Computed values

Prussian blue analogue CdPd(CN)6
functional: r2SCAN
unit cell volume (Z = 4): 1319 Å³

Co2Pd6Ni [Fmmm, #69]
functional: r2SCAN
unit cell volume (Z = 4): 497.1 Å³

Mg4B6O13 [I-43m]
functional: r2SCAN
unit cell volume (Z = 2): 418.6 Å³

Cs2HfI6 [Fm-3m]
functional: revTPSS
unit cell volume: 1659 Å³
number of formula units Z: 4
volume per atom: 46.08 Å³

LaLuCu2O2Te2 [P4mm]
functional: PBEsol+U
unit cell volume: 150.3 Å³
number of formula units Z: 1

Li3Fe3PtO8 [R-3m, #166]
functional: PET-OMat-S (machine-learned potential)
remark: not the ground state
unit cell volume (hexagonal axes, Z = 3): 464.9 Å³

LiPd6Te [I4/mmm, #139]
functional: r2SCAN
unit cell volume: 245.1 Å³
number of atoms in the cell: 16

Sn3Cu2Ag [R-3c, #167]
functional: HSE06
unit cell volume (hexagonal axes): 735.8 Å³
number of formula units Z: 6
volume per atom: 20.44 Å³

TiAl3-type TaPd3
functional: SCAN
unit cell volume (Z = 2): 119.8 Å³

Zr4Ti3 [P63/m, #176]
functional: r2SCAN
unit cell volume: 291.8 Å³
number of formula units Z: 2

B2AsP [P-4m2, #115]
functional: r2SCAN
unit cell volume: 50.53 Å³
number of formula units Z: 1
volume per atom: 12.63 Å³

BaGaH5 [F-43m, #216]
functional: Hartree-Fock
unit cell volume: 403.9 Å³
number of formula units Z: 4
volume per atom: 14.43 Å³